First-principles data

According to DFT (r2SCAN), Zn3MnSe4 (space group No. 215) has a valence-band separation E_v1 − E_v2 within the VBM spin channel of 0.00 eV.
At the DFT (r2SCAN) level, Gd3SbO3 (space group C2/m) shows a valence-band separation E_v1 − E_v2 within the VBM spin channel of 0.02 eV.
At the DFT (r2SCAN) level, Cs2YbF5 (space group C2/m) shows a valence-band separation E_v1 − E_v2 within the VBM spin channel of 0.00 eV and an energy spacing ΔE between the α- and β-spin valence-band tops of 0.94 eV.
At the DFT (r2SCAN) level, LiTlTcF6 (space group No. 163) shows a valence-band separation E_v1 − E_v2 within the VBM spin channel of 0.01 eV.
According to DFT (r2SCAN), GaCrS3 (space group No. 62) has a valence-band separation E_v1 − E_v2 within the VBM spin channel of 0.03 eV.
According to r2SCAN+U, Mn3Fe2V(PO4)6 (space group No. 1) has a valence-band separation E_v1 − E_v2 within the VBM spin channel of 0.04 eV and an energy spacing ΔE between the α- and β-spin valence-band tops of 0.28 eV.
At the DFT (r2SCAN) level, BaNd2FeS5 (space group I4/mcm) shows a valence-band separation E_v1 − E_v2 within the VBM spin channel of 0.04 eV.
According to r2SCAN+U, BaNi(CO3)2 (space group No. 148) has a valence-band separation E_v1 − E_v2 within the VBM spin channel of 0.00 eV.